First-principles data

Crystal  Space group  System  Theory  Result
Cu5Fe2Cr3O10 (copper iron chromium oxide)  No. 12  -  HSE06  mass per unit volume 5.56 g/cm3
K7TaAs4 (potassium tantalum arsenide)  No. 31  -  r2SCAN+rVV10  static dielectric constant κ 10.5
B20 PtAl  No. 198  -  PW91  volume per atom 14.8 Å³/atom
Fe7GaN2  Fm-3m  -  r2SCAN  mass per unit volume 7.42 g/cm3; energy above the lowest-energy combination of other phases 122 meV per atom; cohesive energy of the solid 4.57 eV atom⁻¹; DOS at EF 0.62 per eV per atom
ZnSi2As2  P2221  -  r2SCAN  mass per unit volume 4.09 g/cm3; cohesive energy of the solid 3.41 eV atom⁻¹
Ca6NiZn3 intermetallic  No. 71  -  r2SCAN  net magnetic moment μ 0.00 μB/atom
L12 ScAl3  No. 221  5 GPa  PET-MAD-S 1.6 (machine-learned potential)  lowest zone-centre optic mode frequency (negative when imaginary) 272.6 cm-1
Na2Sr2Ti4VSi2O16(PO4)  No. 1  -  r2SCAN  calculated Eg 3.22 eV
(H3O)KSO4  Pna21  -  r2SCAN+rVV10  mass per unit volume 2.26 g/cm3; energy above the lowest-energy combination of other phases 30 meV per atom; cohesive energy of the solid 4.01 eV atom⁻¹
Na4IF3  No. 221  -  PET-OMAD-S (machine-learned potential)  Debye temperature from elastic wave velocities 290.8 K
BaMgPb intermetallic  No. 129  -  r2SCAN  volume per atom 34.1 Å³/atom
RuRh intermetallic  No. 123  -  LDA  mean density of states in a window of roughly ±0.4 eV centred on EF 1.116 states/eV per atom